Q: What does PBE+U give for VAg3Li4O6 in R3, No. 146?
A: The cell volume V (hexagonal axes, Z = 3) is 525.0 Å³ and the volume per atom is 12.50 Å³.

Task: estimate the BEEF-vdW result for Cd4K2RbCsAs4 in C2/m, No. 12.
Answer: cell volume V 820.7 Å³ and number of atoms in the cell 24

Task: estimate the PBEsol+D3(BJ) result for Zn2HgCdS4 in P-42m, No. 111.
Answer: cell volume V 170.9 Å³ and number of formula units Z 1

Q: What does DFT (PBEsol) give for Rb2LaYO4 in P2/m?
A: The cell volume V (8 atoms) is 144.0 Å³.